First-principles data

r²SCAN predicts that La6CoNiAg2 intermetallic in R-3, no. 148 has an E_above_hull of 86 meV per atom, a cohesive energy Ec of 3.98 eV/atom, a density of states at the Fermi level of 1.06 per eV per atom, a bare Sommerfeld coefficient of 25.0 mJ/(mol K²) and a ρ of 6.52 g cm⁻³.
r²SCAN gives CaMg2Au8 intermetallic in C2/m, no. 12 an E_above_hull of 43 meV per atom, a cohesive energy Ec of 3.46 eV/atom, a density of states at the Fermi level of 0.24 per eV per atom, a bare Sommerfeld coefficient of 6.2 mJ/(mol K²), a ρ of 13.83 g cm⁻³ and a formation energy E_f calculated with spin–orbit coupling (SOC) of -0.470 eV/atom.
r²SCAN gives LaSc2Pd4Al intermetallic in R-3m, no. 166 an E_above_hull of 56 meV per atom, a cohesive energy Ec of 4.86 eV/atom, a density of states at the Fermi level of 0.61 per eV per atom, a bare Sommerfeld coefficient of 11.52 mJ/(mol K²) and a ρ of 7.29 g cm⁻³.
r²SCAN gives Ca4In5Ga2 in P2/m an E_above_hull of 128 meV per atom, a cohesive energy Ec of 2.83 eV/atom, a density of states at the Fermi level of 0.49 per eV per atom, a bare Sommerfeld coefficient of 12.6 mJ/(mol K²) and a ρ of 5.06 g cm⁻³.
r²SCAN gives Na2As3 in Fmmm an E_above_hull of 36 meV per atom, a cohesive energy Ec of 2.55 eV/atom, a density of states at the Fermi level of 0.06 per eV per atom, a bare Sommerfeld coefficient of 0.70 mJ/(mol K²) and a ρ of 3.66 g cm⁻³.
r²SCAN gives V2WMo2 intermetallic in R-3m, no. 166 an E_above_hull of 6 meV per atom, a cohesive energy Ec of 5.83 eV/atom, a density of states at the Fermi level of 0.53 per eV per atom, a bare Sommerfeld coefficient of 6.30 mJ/(mol K²), a ρ of 10.82 g cm⁻³ and a formation energy E_f calculated with spin–orbit coupling (SOC) of -0.111 eV/atom.
r²SCAN gives Au5ZnSn in P4/mmm an E_above_hull of 109 meV per atom, a cohesive energy Ec of 3.13 eV/atom, a density of states at the Fermi level of 0.32 per eV per atom, a bare Sommerfeld coefficient of 5.32 mJ/(mol K²), a ρ of 14.79 g cm⁻³ and a formation energy E_f calculated with spin–orbit coupling (SOC) of -0.002 eV/atom.
r²SCAN+rVV10 gives the indium aluminum sulfide InAlS2 in C2/m, no. 12 an E_above_hull of 61 meV per atom, a cohesive energy Ec of 4.08 eV/atom, a density of states at the Fermi level of 0.02 per eV per atom, a bare Sommerfeld coefficient of 0.20 mJ/(mol K²) and a ρ of 3.44 g cm⁻³.
r²SCAN gives Sr2Ag4GaSn3 in P-4m2 an E_above_hull of 40 meV per atom, a cohesive energy Ec of 3.11 eV/atom, a density of states at the Fermi level of 0.43 per eV per atom, a bare Sommerfeld coefficient of 10.0 mJ/(mol K²), a ρ of 6.98 g cm⁻³ and a formation energy E_f calculated with spin–orbit coupling (SOC) of -0.346 eV/atom.
r²SCAN predicts that Sc5Ge2Sb2 in Cmce, no. 64 has an E_above_hull of 0.0 meV per atom, a cohesive energy Ec of 4.69 eV/atom, a density of states at the Fermi level of 0.76 per eV per atom, a bare Sommerfeld coefficient of 16.20 mJ/(mol K²), a ρ of 5.15 g cm⁻³ and a formation energy E_f calculated with spin–orbit coupling (SOC) of -1.029 eV/atom.
r²SCAN predicts that MgCoIrSn intermetallic in F-43m, no. 216 has an E_above_hull of 82 meV per atom, a cohesive energy Ec of 4.43 eV/atom, a density of states at the Fermi level of 0.25 per eV per atom, a bare Sommerfeld coefficient of 2.32 mJ/(mol K²), a ρ of 10.71 g cm⁻³ and a formation energy E_f calculated with spin–orbit coupling (SOC) of -0.208 eV/atom.
r²SCAN predicts that Mg4IrPd2 in R-3m has an E_above_hull of 96 meV per atom, a cohesive energy Ec of 3.64 eV/atom, a density of states at the Fermi level of 0.32 per eV per atom, a bare Sommerfeld coefficient of 5.25 mJ/(mol K²), a ρ of 6.87 g cm⁻³ and a formation energy E_f calculated with spin–orbit coupling (SOC) of -0.465 eV/atom.
r²SCAN predicts that LaAu10Zn2 intermetallic in Fmmm, no. 69 has an E_above_hull of 21 meV per atom, a cohesive energy Ec of 3.49 eV/atom, a density of states at the Fermi level of 0.28 per eV per atom, a bare Sommerfeld coefficient of 8.6 mJ/(mol K²), a ρ of 15.35 g cm⁻³ and a formation energy E_f calculated with spin–orbit coupling (SOC) of -0.329 eV/atom.
r²SCAN predicts that ScTiPt6 intermetallic in P4/mmm, no. 123 has an E_above_hull of 0.0 meV per atom, a cohesive energy Ec of 6.39 eV/atom, a density of states at the Fermi level of 0.43 per eV per atom, a bare Sommerfeld coefficient of 8.16 mJ/(mol K²), a ρ of 17.04 g cm⁻³ and a formation energy E_f calculated with spin–orbit coupling (SOC) of -1.016 eV/atom.
r²SCAN predicts that CaNi2Ga5 intermetallic in Immm, no. 71 has an E_above_hull of 43 meV per atom, a cohesive energy Ec of 3.65 eV/atom, a density of states at the Fermi level of 0.26 per eV per atom, a bare Sommerfeld coefficient of 4.96 mJ/(mol K²) and a ρ of 6.40 g cm⁻³.
r²SCAN predicts that Ba2Zn15Ga2 in R-3m has an E_above_hull of 93 meV per atom, a cohesive energy Ec of 1.85 eV/atom, a density of states at the Fermi level of 0.17 per eV per atom, a bare Sommerfeld coefficient of 7.6 mJ/(mol K²) and a ρ of 6.94 g cm⁻³.